First-principles data

Crystal, Space group, Functional, Remark, Result
RbHSeO4, P212121, r2SCAN shifted to the HSE06 gap, -, "E_onset (direct absorption, α = 1/μm) 6.50 eV; calculated excess of the optical onset over the energy gap 0.50 eV; E_onset (direct absorption, α = 10/μm) 7.10 eV; direct-transition absorption coefficient α(589 nm) 0.00 per μm; maximum theoretical PV efficiency for a 0.5-micrometer-thick absorber (direct absorption only) 0.0 %"
La₁₆Al₁₃, P6̄2m, DFT-r2SCAN, -, average partial charge on lanthanum by Bader partitioning 0.93 e; average partial charge on aluminum by Bader partitioning -1.14 e
CsNa3Pa4O12, Im-3, DFT-r2SCAN, -, mean atomic volume 15 Å³ per atom
Ti₆Ir₅Ga, C2/m, DFT-r2SCAN, "metallic, and in good metals electrons carry most of the heat", bulk-to-shear modulus ratio 2.55; speed of longitudinal sound waves 5.21 km s⁻¹; shear sound velocity 2.64 km s⁻¹; mean sound speed 2.96 km s⁻¹; Debye temperature 358 K; minimum lattice contribution to the thermal conductivity 0.96 W/m·K